At the GGA-PBE level, Mg1 Mn6 Sn6 (P6/mmm, no. 191) shows a volume of the unit cell of 230.1 Å³ and a number of formula units Z of 1.

According to MACE-MPA-0 (machine-learned potential), S5 Sc8 Te7 (C2, no. 5) has a volume of the unit cell (40 atoms) of 1066 Å³.